Computed values

r2SCAN + SOC predicts that Mn3Co8Si5 (space group Pm-3m) has an orbital moment per Mn atom (M ∥ a) of 0.011 μB and an orbital moment per Co atom (M ∥ a) of 0.019 μB.
r2SCAN+rVV10 gives ordered Sb2Se2.625S0.375 (space group P-1) a Pugh's ratio B/G of 1.85, a longitudinal acoustic velocity of 2.82 km s⁻¹, a sound velocity v_T (shear mode) of 1.58 km s⁻¹, an average elastic wave velocity v_m of 1.76 km s⁻¹, a Θ_D of 173 K and an amorphous limit of the lattice thermal conductivity of 0.36 W/mK.
r²SCAN predicts that Ca2CoRu3Si4 (space group P-4m2) has a real part ε_1 of the complex permittivity for 633 nm light of 2.7 and an ε″(633 nm) of 15.
PET-MAD-S 1.6 (machine-learned potential) gives RbRhTe2 (space group P-3m1) an elastic modulus C44 of 27.70 GPa, a VRH Poisson's ratio of 0.252, an aggregate compressional wave velocity V_P of 3.610 km s⁻¹, an aggregate shear-wave velocity V_S of 2.078 km s⁻¹ and a Debye temperature from elastic constants of 222.5 K.
r²SCAN predicts that Hf2TiIrAu2Al3 (space group Amm2) has a Hf 5d partial density of states at the Fermi level per eV per Hf atom of 0.72, a Ti 3d partial density of states at the Fermi level per eV per Ti atom of 1.17, an Ir 5d partial density of states at the Fermi level per eV per Ir atom of 0.27, an Au 5d partial density of states at the Fermi level per eV per Au atom of 0.12 and an Al 3p partial density of states at the Fermi level per eV per Al atom of 0.26.
HSE06 predicts that Zr2InN MAX phase (under uniaxial strain of -0.5% in the [0001] direction) has a calculated E_g of 0.0 eV.
r2SCAN+rVV10 predicts that KMgBr2Cl (space group P21/m) has a m_e* along b of 0.31 m₀, an electron effective mass at 8° from the c axis of 0.38 m₀ and an electron effective mass at 8° from the normal to the bc plane of 0.41 m₀.
AM05 gives corundum (alumina) an elastic modulus C33 of 466 GPa, an elastic modulus C44 of 142 GPa and an elastic modulus C66 of 157 GPa. As measured, it has a C33 of 490.2 GPa (corundum, single crystal, 298 K), a C44 of 146 GPa (α (sapphire), single crystal) and a C66 of 167 GPa (trigonal, single crystal).
r²SCAN gives Zn2Al2S5 (space group P21) (at T = 600 K) a median free path of the heat carriers of 92 nm, a median velocity of the phonons responsible for heat conduction of 2.8 km s⁻¹ and a median relaxation time τ of the heat carriers of 26 ps.
r2SCAN+rVV10 predicts that CsLi2AcSb2 (space group P-3m1) has a ΔE(VB1–VB2) of 0.00 eV.
HSE06 gives lithium trititanate (Li2Ti3O7) (space group P21/m) a calculated E_g (direct) of 4.85 eV and a calculated band-gap energy (incl. SOC) of 4.80 eV.
r2SCAN+rVV10 gives Sr3AgGa (space group Cmcm) a ⟨V_Bader⟩(Sr) of 26.4 Å3, a ⟨V_Bader⟩(Ag) of 43.2 Å3 and a ⟨V_Bader⟩(Ga) of 45.8 Å3.